First-principles data

Cs3SeO4H (space group P-43m, no. 215)
functional: DFT (r2SCAN)
formation energy per atom: -1.25 eV atom⁻¹

ScGeTe4 (space group Cmc21, no. 36)
functional: r²SCAN+rVV10
formation energy per atom: -0.57 eV atom⁻¹

Sr2IrPt3Ge4 (strontium iridium platinum germanide) (space group P-4m2, no. 115), Mössbauer hyperfine parameters of 193Ir
functional: DFT (r2SCAN)
isomeric shift of iridium referred to Ir metal: -0.65 mm/s

PrSF (space group P4/nmm), holes
functional: hybrid DFT (HSE06)
absolute Seebeck coefficient S(T = 300 K) at doping level N = 1e+18 cm⁻³: 578 μV K⁻¹
absolute Seebeck coefficient S(T = 300 K) at doping level N = 1e+19 cm⁻³: 380 μV K⁻¹
absolute Seebeck coefficient S(T = 300 K) at doping level N = 1e+20 cm⁻³: 186 μV K⁻¹
absolute Seebeck coefficient S(T = 300 K) at doping level N = 1e+21 cm⁻³: 49 μV K⁻¹

Y3NbO7 (yttrium niobium oxide) (space group P-1, no. 2)
functional: DFT (r2SCAN)
bulk modulus (K): 160 GPa

ordered W0.75Mo0.25S2 (space group P-6m2, no. 187)
functional: r²SCAN+rVV10 and r²SCAN
remark: signs depend on the cell's orientation
piezo coefficient d22: -0.2 pC/N

Hf3Te2(001) [I4/mmm]/TiN(100) [Fm-3m] interface, lattice match 2
functional: r²SCAN+rVV10
interfacial work of separation: 0.661 J m-2
minimum interfacial distance: 3.16 angstrom
contact potential: 1.37 eV

Ba3LaCd4 (space group P4/mmm)
functional: DFT (r2SCAN)
partial DOS of Ba 5d states at E_F per eV and Ba atom: 0.77
partial DOS of La 5d states at E_F per eV and La atom: 0.87
partial DOS of La 4f states at E_F per eV and La atom: 0.13
partial DOS of Cd 4d states at E_F per eV and Cd atom: 0.007

WFe4Al5 (space group P4/mmm)
functional: DFT (r2SCAN)
Fe-site μ_spin magnitude (incl. SOC): 2.42 μB

Cu2HfSeS2 (space group C2/m, no. 12), p-type conduction
functional: r²SCAN + spin-orbit coupling
remark: The undoped crystal's own electrons and holes change the coefficient by 10 μV/K or more up to 10¹⁹ per cm³ at 900 K, and the second set's often at heavier doping and lower temperature too. Those values hang on the gap, and on giving electrons and holes the same relaxation time. r2SCAN usually makes a gap too narrow
absolute Seebeck coefficient S(T = 900 K) at doping level N = 1e+18 cm⁻³: 229 μV K⁻¹
absolute Seebeck coefficient S(T = 900 K) at doping level N = 1e+19 cm⁻³: 525 μV K⁻¹
absolute Seebeck coefficient S(T = 900 K) at doping level N = 1e+20 cm⁻³: 345 μV K⁻¹
absolute Seebeck coefficient S(T = 900 K) at doping level N = 1e+21 cm⁻³: 175 μV K⁻¹

Cs2RbInP2 (space group Ibam), P vacancy, in the growth that favours it most
functional: r²SCAN+rVV10 with HSE06 band edges
defect formation enthalpy with the Fermi energy at midgap: 0.73 eV

ErSCl (space group Pmmn, no. 59)
functional: r²SCAN+rVV10
remark: without LO-TO splitting
top zone-centre optical mode: 323 1/cm